## tetragonal Mo5Si3
r2SCAN results
relative excess of N(E) just below E_F over N(E) just above: -27 %
DOS on the side of E_F with fewer states: 0.43 per eV per atom

## Rb2MnZr3O8 (space group No. 160)
HSE06 results
calculated minimum direct energy gap: 4.14 eV

## Ca2Ir2Cu (space group No. 71)
r2SCAN results
plasma frequency ω_p: 4.41 eV
root mean square (RMS) electron velocity on the Fermi surface: 6.66 ×10⁵ m/s
ρ_0λ product: 18.4 ×10⁻¹⁶ Ω m²
ω_p,min: 2.05 eV
largest principal plasma frequency: 6.99 eV
ρλ product along the best axis: 7.84 ×10⁻¹⁶ Ω m²

## ordered Mg0.5Cd0.25Zn0.25S (space group No. 31)
r²SCAN+rVV10 results
modulus of elasticity in shear: 22 GPa
Young's modulus: 58 GPa

## YCd2Ga2 (space group No. 139)
PBEsol results
mean atomic volume: 21.0 A^3/atom

## Co3Al (space group No. 123)
PET-OMat-S (machine-learned potential) results
mean atomic volume: 11.4 A^3/atom

## Ca2MgPd2 (space group Immm)
r2SCAN results
median-to-maximum ratio of the plasma frequencies along the three principal axes: 0.95
fraction of incident solar radiation absorbed by a flat surface: 35 %
visible light transmission (VLT) at 10 nm film thickness: 47 %
plasmonic figure of merit −ε′/ε″ at 633 nm: 0.86
reflectance (633 nm): 65 %
polarization contrast in reflectance at 633 nm: 21 points

## Rb2SrMnF6 (space group No. 225)
r²SCAN+U shifted to the HSE06 gap results
direct absorption onset at α = 10 μm⁻¹: 8.92 eV
absorption coefficient at 589 nm from direct transitions: 0.00 per μm
ideal solar cell efficiency for a 0.5 μm thick absorber with direct absorption only: 0.0 %

## benitoite-type KMgP3O9, magnesium vacancy (V(Mg))
r²SCAN with HSE06 band edges results
remark: further charges may be stable
zero-phonon line (ZPL) for electron capture at q = -1: 4.13 eV
relaxation energy for electron capture in charge state -1: 1.44 eV
average phonon energy for electron capture in charge state -1: 97 meV
classical nonradiative multiphonon (NMP) barrier for electron capture in charge state -1: 1.25 eV
emission peak energy for radiative electron capture in charge state -1: 2.69 eV
spectral width of the emission at T = 300 K (e⁻ capture, initial q = -1): 0.90 eV

## Fe3Pt4Ga (space group No. 47)
HSE06 results
near-Fermi-level density of states (DOS, window half-width ≈ 0.2 eV): 0.231 states/eV per atom
near-E_F spin polarization: -18.14 %
largest on-site spin moment: 3.546 Bohr magnetons

## AlNbO4 (space group No. 12)
r2SCAN results
number of electrons in occupied 3p states per Al atom: 0.6
occupied Al 3p band center relative to the valence band maximum: -4.10 eV
number of electrons in occupied 4d states per Nb atom: 2.5
occupied Nb 4d band center relative to the valence band maximum: -3.99 eV
number of electrons in occupied 2p states per O atom: 4.9
occupied O 2p band center relative to the valence band maximum: -2.77 eV

## Cu5AlSi (space group No. 63)
r2SCAN results
formation energy per atom: -0.05 eV/atom